Computed values

At the OFR2 level, Cd2O5Zn3 (space group No. 160) shows a unit-cell volume (hexagonal axes, 30 atoms) of 403.6 Å³ and a volume per atom of 13.45 Å³.
According to DFT (PBE), ScCrBC (space group Pmmn) has a unit-cell volume of 174.4 Å³ and a number of atoms in the cell of 16.
At the r2SCAN meta-GGA level, Au4HfZn3 (space group No. 123) shows a unit-cell volume (8 atoms) of 133.5 Å³.
At the DFT (PBE) level, orthorhombic bismuth metasilicate (space group No. 36) shows a unit-cell volume of 466.6 Å³ and a number of atoms in the cell of 32.
According to MS0, La2Cu (space group I4/mcm) has a unit-cell volume of 335.2 Å³, a number of formula units Z of 4 and a volume per atom of 27.93 Å³.
According to DFT (PBEsol), potassium lanthanum fluoride (space group No. 123) has a unit-cell volume of 101.0 Å³ and a number of atoms in the cell of 6.
At the vdW-DF2 level, zinc cyanamide (space group No. 166) shows a unit-cell volume (hexagonal axes, Z = 3) of 140.7 Å³.
According to r²SCAN+D4, Ag3Cu (space group No. 187) has a unit-cell volume of 62.94 Å³, a number of formula units Z of 1 and a volume per atom of 15.74 Å³.
According to DFT (PBEsol), cesium sodium scandium chloride double perovskite (space group No. 225) has a unit-cell volume (Z = 4) of 1131 Å³.
At the r²SCAN+rVV10 level, SrSiF6 (space group Fm-3m) shows a unit-cell volume (32 atoms) of 545.9 Å³.
At the r2SCAN meta-GGA level, Mg4Cd2Pb3 (space group Immm) shows a unit-cell volume (Z = 2) of 491.0 Å³.
According to MACE-MPA-0 (machine-learned potential), Ga2S4Sb (space group No. 87) has a unit-cell volume of 357.2 Å³ and a number of formula units Z of 2.